| formula | space group | case | theory | remark | result |
|---|---|---|---|---|---|
| GaO12Pu3Rb2 | C2/m, No. 12 | - | r²SCAN shifted to the HSE06 gap | - | calculated onset above band gap 0.00 eV; onset of direct absorption at 10 per μm 2.53 eV; direct absorption at 589 nm 0.00 per μm; efficiency of an ideal solar cell 0.5 μm thick by direct absorption 13.0 % |
| β-trisilicon tetranitride | P63/m, No. 176 | Si monovacancy | hybrid DFT (HSE06) | - | zero phonon line (electron capture at charge -3) 2.51 eV; relaxation energy (electron capture at charge -3) 0.84 eV; mean phonon energy (electron capture at charge -3) 96 meV; lower bound on the Huang Rhys factor (electron capture at charge -3) 8.8; classical barrier to nonradiative capture (electron capture at charge -3) 0.83 eV; emission peak if radiative (electron capture at charge -3) 1.67 eV |
| CuGaTeSe | Cc | Ga vacancy | r²SCAN+rVV10 with HSE06 band edges | further charges may be stable | unpaired electrons (charge -1) 0.00; unpaired electrons (charge -2) 1; unpaired electrons (charge -3) 0.00 |
| Lu2O12Si3Sr3 | Ia-3d, No. 230 | site: Sr | r²SCAN+U, at the ground state's structure | - | estimated depth of Ce³⁺'s 5d level below the conduction band 0.92 eV |
| Si2N2O | Cmc21 | -4.5% biaxial strain in the (010) plane | EV93 | - | calculated smallest direct gap 6.407 eV |
| GeScTi | P4/nmm, No. 129 | - | DFT (r2SCAN) | - | volume 18.6 Å³/atom |
| MgCd2S3 | Imm2 | - | DFT (r2SCAN) | - | formation energy -1.09 eV/atom |
| Ge2LaRhZn | I-4m2, No. 119 | - | DFT (r2SCAN) | - | plasma frequency 3.71 eV; rms Fermi velocity 4.63 ×10⁵ m/s; resistivity times mean free path 17.6 ×10⁻¹⁶ Ω m²; lowest plasma frequency 3.52 eV; highest plasma frequency 4.07 eV; resistivity times mean free path along best axis 14.3 ×10⁻¹⁶ Ω m² |
| Cu2GaAlS4 | P1 | - | hybrid DFT (HSE06) | - | density 3.868 g/cm³; mean distance to the nearest neighbour 2.245 Å; lattice constant a 6.518 Å; lattice constant b 6.531 Å; lattice constant c 7.536 Å |
| aluminium niobate (AlNbO4) | P2/c, No. 13 | - | DFT (r2SCAN) | - | elastic constant (C46) 8.1 GPa |
| I4/mcm Mo5Si3(100) on P-3m1 MgI2(0001) | - | - | r²SCAN+rVV10 | - | shortest distance across 2.84 Å; interface dipole 0.650 eV |
| BaIn4LaSr2 | R-3m, No. 166 | - | DFT (r2SCAN) | - | plasma frequency 3.72 eV; rms Fermi velocity 5.12 ×10⁵ m/s; resistivity times mean free path 19.8 ×10⁻¹⁶ Ω m²; lowest plasma frequency 3.62 eV; highest plasma frequency 3.78 eV; resistivity times mean free path along best axis 18.9 ×10⁻¹⁶ Ω m² |